First-principles data

trigonal BeCd5S6 (space group P3m1) was studied in SevenNet-l3i5 (machine-learned potential) (remark: without LO-TO splitting), where its highest-frequency Γ mode without LO–TO splitting equals 574 1/cm. Within r²SCAN+D3(BJ)-ATM, tetragonal CdI4Li2 (space group P-42m) ((001) in-plane biaxial strain of +2.4%) (remark: without LO-TO splitting) is found to have a highest-frequency Γ mode without LO–TO splitting of 308 1/cm. triclinic ordered GaSbTe0.5S1.5Se (space group P1) (lattice fixed to that of Ga2Al2TeS3Se2) was studied in r2SCAN (remark: without LO-TO splitting), where its highest-frequency Γ mode without LO–TO splitting equals 366 1/cm. orthorhombic Nb8Pd (space group Fmmm) was studied in PBEsol (remark: without LO-TO splitting), where its highest-frequency Γ mode without LO–TO splitting equals 215 1/cm. Within PET-OMat-S+D3(BJ) (machine-learned potential), rhombohedral I6Li2Te (space group R-3) (remark: without LO-TO splitting) is found to have a highest-frequency Γ mode without LO–TO splitting of 244 1/cm. orthorhombic AsGaInN (space group Pmn2_1) ((001) in-plane biaxial strain of -3%) was studied in PET-OMat-S (machine-learned potential) (remark: without LO-TO splitting), where its highest-frequency Γ mode without LO–TO splitting equals 546 1/cm. Within r2SCAN, tetragonal Bi5Ca2In (space group I4/mmm) (remark: without LO-TO splitting) is found to have a highest-frequency Γ mode without LO–TO splitting of 141 1/cm. rhombohedral Be3Cd5S8 (space group R3m) was studied in r2SCAN (remark: without LO-TO splitting), where its highest-frequency Γ mode without LO–TO splitting equals 640 1/cm. Within r2SCAN, monoclinic Na2O3Ru (space group C2/c) (remark: without LO-TO splitting) is found to have a highest-frequency Γ mode without LO–TO splitting of 593 1/cm. Within BLYP, BaCdCu (space group P-6m2) (remark: without LO-TO splitting) is found to have a highest-frequency Γ mode without LO–TO splitting of 135 1/cm. Within HSE06, orthorhombic PtV2 (space group Fmmm) (remark: without LO-TO splitting) is found to have a highest-frequency Γ mode without LO–TO splitting of 307 1/cm. Within r²SCAN+U, monoclinic Ag2MnO8SrV2 (space group C2/c) (remark: without LO-TO splitting) is found to have a highest-frequency Γ mode without LO–TO splitting of 912 1/cm. Within r²SCAN+U, orthorhombic CrO4Sb (space group Cmmm) (remark: without LO-TO splitting) is found to have a highest-frequency Γ mode without LO–TO splitting of 781 1/cm. Within PBEsol, orthorhombic Ag4LaZn (space group Cmmm) (remark: without LO-TO splitting) is found to have a highest-frequency Γ mode without LO–TO splitting of 199 1/cm. trigonal AlAsO4 (space group P3_121) was studied in HSE06 (remark: without LO-TO splitting), where its highest-frequency Γ mode without LO–TO splitting equals 1049 1/cm. YAg6F12 (space group R-3) was studied in r2SCAN (remark: has imaginary modes; without LO-TO splitting), where its highest-frequency Γ mode without LO–TO splitting equals 492 1/cm.